Calculated properties

We ran MACE-MPA-0 (machine-learned potential) on Ba3Ti2Se6 (No. 139) and found that its min. optical phonon freq. at Γ (imag. as negative) is 34.12 cm⁻¹.

When a Bi monovacancy in alpha-Bi2O3 (No. 14) (site 4e at 0.02 0.18 0.36, in the growth that favours it most) is calculated with r2SCAN with HSE06 band edges (remark: further charges may be stable), the defect formation energy with EF halfway between the VBM and CBM is 1.20 eV.

When CoNi7 (No. 139) is calculated with PET-OMat-S (machine-learned potential), the min. optical phonon freq. at Γ (imag. as negative) is 153.4 cm⁻¹.

We ran DFT (r2SCAN) on DyCrB4(211) (No. 55) (top layer DyCrB4, then DyCrB4) and found that its half the trace of the surface stress tensor (tensile positive) is 1.4 N/m.

When C incorporated on the O sublattice in Te4O9 (No. 148) (site 18f at 0.03 0.77 0.55) is calculated with r2SCAN+rVV10 with HSE06 band edges (remark: further charges may be stable), the E(+4/+3) - E_VBM is 1.94 eV, the E_CBM - E(+4/+3) is 1.63 eV, the E(+3/+2) - E_VBM is 2.19 eV, the E_CBM - E(+3/+2) is 1.38 eV, the E(+2/+1) - E_VBM is 2.33 eV and the E_CBM - E(+2/+1) is 1.24 eV.

We ran r2SCAN with HSE06 band edges on Sb incorporated on the Te sublattice in MoTeO6 (No. 148) (in equilibrium with the phases into which the crystal would decompose) and found that its formation energy (charge +2, Fermi level at VBM) is -0.24 eV and its formation energy (charge -1, Fermi level at VBM) is 2.49 eV.

We ran DFT (r2SCAN) on Ca3AsN (Pm-3m) and found that its energy above the convex hull is 6 meV/atom, its cohesive energy is 4.07 eV/atom and its density is 3.26 g/cm³.

When NdBi2O4Cl (P4/mmm) is calculated with DFT (r2SCAN), the heat of formation is -2.17 eV/atom.

When Li2MnPuSe4 (P2/m) is calculated with DFT (r2SCAN), the manganese electric field gradient (Vzz) is -0.70 ×10²¹ V/m², the EFG asymmetry parameter η at the Mn site is 0.77, the absolute value of eQV_zz/h at the manganese nucleus is 5.58 MHz and the Mn NQR frequency ν_NQR (highest line) is 1.53 MHz.

When Sr2Ir3AgSn4 (No. 115) is calculated with DFT (r2SCAN), the electronic density of states at the Fermi level N(EF) is 0.59 per eV per atom.

When Sr2ScO4 (No. 139) is calculated with DFT (r2SCAN), the density is 4.49 g/cm³.

When MgHgSn2P4 (No. 82) is calculated with DFT (PBEsol), the min. optical phonon freq. at Γ (imag. as negative) is 50.13 cm⁻¹, the isotropic average of the lattice thermal conductivity tensor at 300 K is 4.925 W/m·K, the phonon thermal conductivity perpendicular to the c-axis at 300 K is 5.207 W/m·K, the κL along the c axis at 300 K is 4.361 W/m·K and the κl,avg (300 K, no isotope scattering) is 5.049 W/m·K.

We ran DFT (r2SCAN) on YSc2AlN4 (No. 12) (+2% biaxial strain in the (010) plane) and found that its calculated VBM–CBM gap is 0.83 eV.

When AuNbS3 (No. 63) is calculated with DFT (PBEsol), the D(E) averaged from about 0.4 eV below to about 0.4 eV above EF is 0.094 states/eV per atom.

When the (201) surface of Li2AuBi (Pnma) is calculated with r2SCAN+D4, the surface energy per unit area is 0.58 J m⁻².

When Mg2MnO4 (Cmmm) (at 600 K) is calculated with r2SCAN+U, the lattice thermal conductivity κL of an individual 100 nm crystallite along the a axis is 5.4 W/m·K, the κL ∥ b (within one 100 nm grain) is 4.9 W/m·K and the grain-interior phonon thermal conductivity parallel to c at 100 nm grain size is 15 W/m·K.

We ran DFT (PBEsol) on InGa3Al3As7 (No. 160) and found that its elastic stiffness coefficient c33 is 136.7 GPa, its elastic stiffness coefficient c44 is 33.65 GPa, its νH is 0.262, its empirical-model Hv is 5.792 GPa, its polycrystalline longitudinal sound velocity is 5.037 km s⁻¹ and its isotropic aggregate VS is 2.859 km s⁻¹.

We ran DFT (r2SCAN) on Fe3GaSn2 (No. 191) and found that its total DOS at the Fermi energy calculated with SOC is 0.31 per eV per atom.

When BaGaThN3 (No. 11) is calculated with DFT (r2SCAN), the hole effective mass along the b axis is 0.66 m_e, the hole effective mass at 4 degrees from the crystallographic c direction is 0.96 m_e and the hole effective mass mh* at 4° from the (100) normal is 6.1 m_e.

When a NiO (100)/BaMoO4 (001) stack is calculated with r2SCAN+rVV10 with HSE06 band edges, the VBO (NiO − BaMoO4) is 2.32 eV and the CBO (NiO − BaMoO4) is 1.43 eV.

When YPdGa2 (R-3m) is calculated with WC, the mean atomic volume is 18.9 Å³/atom.

When Ag2AuF (No. 123) is calculated with hybrid DFT (HSE06), the calculated band gap including spin-orbit coupling is 0.00 eV.

When Tl2LiGaF6 (No. 225) is calculated with PET-MAD-S 1.6 (machine-learned potential), the bulk elastic modulus is 49 GPa.

When V3Ru2Fe2 (No. 12) (spins parallel) is calculated with hybrid DFT (HSE06), the calculated VBM–CBM gap is 0.00 eV.